Calculated properties

Within rev-vdW-DF2, rhombohedral Ge3Bi2Se3Te3 (R3m) is found to have a conventional cell volume (hexagonal axes, 33 atoms) of 925.7 Å³.
Within SevenNet-l3i5 (machine-learned potential), orthorhombic HfZrTi4 (Immm) is found to have a conventional cell volume (Z = 2) of 231.1 Å³.
rhombohedral Tm2Cd2Zn15 (R-3m) was studied in r2SCAN meta-GGA, where its conventional cell volume (hexagonal axes, Z = 3) equals 907.4 Å³.
orthorhombic Ag2CuSn (Pmm2) was studied in vdW-DF-cx, where its conventional cell volume (8 atoms) equals 138.2 Å³ and its volume per atom equals 17.27 Å³.
orthorhombic Ti6RhCu (Pmmm) was studied in r2SCAN meta-GGA, where its conventional cell volume equals 126.4 Å³ and its number of formula units Z equals 1.
trigonal LaAuZnSb2 (P3m1) was studied in HSE06 hybrid DFT, where its conventional cell volume (5 atoms) equals 139.6 Å³ and its volume per atom equals 27.92 Å³.
Within r2SCAN meta-GGA, rhombohedral Ra2SrV2O8 (R3m) is found to have a conventional cell volume (hexagonal axes) of 624.0 Å³ and a number of formula units Z of 3.
Within r²SCAN+U, monoclinic Sr3Mn2VO9 (P2/c) is found to have a conventional cell volume (Z = 2) of 342.6 Å³.
Within PET-MAD-S 1.6 (machine-learned potential), trigonal Nb6C2N (P312) is found to have a conventional cell volume of 125.6 Å³ and a number of atoms in the cell of 9.
Ba8CuGa2 (C2/m) was studied in PET-OMat-S (machine-learned potential), where its conventional cell volume (22 atoms) equals 956.7 Å³ and its volume per atom equals 43.48 Å³.
Zn2SiO5 (Imm2) was studied in r2SCAN meta-GGA, where its conventional cell volume equals 434.2 Å³ and its number of formula units Z equals 4.
Within DFT (PBE), tetragonal KYHf2O6 (P4/mmm) is found to have a conventional cell volume of 136.8 Å³, a number of formula units Z of 1 and a volume per atom of 13.68 Å³.
Within r2SCAN meta-GGA, monoclinic CaReO4Cl (C2/m) is found to have a conventional cell volume of 583.0 Å³ and a number of formula units Z of 4.
orthorhombic TiCu3Al (Cmcm) was studied in r2SCAN meta-GGA, where its conventional cell volume equals 259.6 Å³ and its number of formula units Z equals 4.
Within HSE06 hybrid DFT, monoclinic FrGaS2 (C2/c) is found to have a conventional cell volume of 533.2 Å³, a number of formula units Z of 4 and a volume per atom of 33.32 Å³.
Within DFT (PBE), orthorhombic YHfCoNi (Pmc21) is found to have a conventional cell volume (8 atoms) of 142.3 Å³.